1. La3LuS6 (No. 156): r²SCAN+SOC cell volume V (Z = 1) 256.9 Å³
2. Ni3Si2 (No. 187): LAK unit cell volume 60.79 Å³, number of formula units Z 1
3. AgHgSI (No. 51): AM05 unit cell volume 462.0 Å³, number of formula units Z 4, volume per atom 28.87 Å³
4. Cr3Si-type Mo3Pt: EAM (force field) cell volume V 128.3 Å³, number of formula units Z 2
5. V4ReGaC4 (No. 187): r2SCAN meta-GGA unit cell volume 103.0 Å³, number of formula units Z 1
6. Mg4Zn3O7 (No. 160): DFT (PBEsol) unit cell volume (hexagonal axes, Z = 3) 399.6 Å³, volume per atom 9.515 Å³
7. BiAlSe2 (No. 140): r2SCAN meta-GGA cell volume V (16 atoms) 438.1 Å³
8. pyrochlore erbium hafnate: HSE06 hybrid DFT unit cell volume (Z = 8) 1123 Å³
9. CrPI (No. 187): rev-vdW-DF2 unit cell volume 144.6 Å³, number of formula units Z 2, volume per atom 24.11 Å³
10. BaMn2Sn2 (No. 139): r2SCAN meta-GGA unit cell volume 265.8 Å³, number of formula units Z 2, volume per atom 26.58 Å³
11. InSiO3 (No. 162): HSE06 hybrid DFT unit cell volume 132.9 Å³, number of atoms in the cell 10, volume per atom 13.29 Å³
12. Sr4Cu2N (No. 139): r²SCAN+SOC unit cell volume 410.8 Å³, number of formula units Z 2
13. Fe5O5(OH)3 (Cm): r2SCAN meta-GGA cell volume V (Z = 2) 302.7 Å³, volume per atom 9.460 Å³
14. Pt4Si (No. 87): r2SCAN meta-GGA unit cell volume (10 atoms) 148.3 Å³
15. MgAu5 (P-62m): r2SCAN meta-GGA unit cell volume 104.6 Å³, number of formula units Z 1
16. BaCoNi3O8 (No. 166): HSE06 hybrid DFT unit cell volume (hexagonal axes, 39 atoms) 509.9 Å³